DFT-r2SCAN predicts that a D03 Fe3Ge(100) slab (outermost layer FeGe, subsurface 2 Fe) has a workfunction of 4.03 eV.